When PbCd2SSe2 in Imm2, no. 44 is calculated with HSE06, the volume of the conventional unit cell (Z = 2) is 373.5 Å³ and the volume per atom is 31.13 Å³. We ran PET-OMat-S (machine-learned potential) on CoFe intermetallic in Pmma, no. 51 (remark: not the ground state) and found that its volume of the conventional unit cell is 40.35 Å³, its number of formula units Z is 2 and its volume per atom is 10.09 Å³.